First-principles data

Task: estimate the PET-OMat-S (machine-learned potential) result for simple cubic selenium (Pm-3m).
Answer: unit cell volume 22.80 Å³ and number of atoms in the cell 1

Q: What does r²SCAN+U give for Rb2Os2Mo6O27 (P-1)?
A: The unit cell volume is 671.2 Å³ and the number of atoms in the cell is 37.

Q: What does HSE06 hybrid DFT give for Li2MgGeSe2S2 (C2)?
A: The unit cell volume (Z = 2) is 361.0 Å³ and the volume per atom is 22.56 Å³.

Task: estimate the PET-OMAD-S (machine-learned potential) result for ScTaC2 (P4/mmm).
Answer: unit cell volume 45.13 Å³ and number of formula units Z 1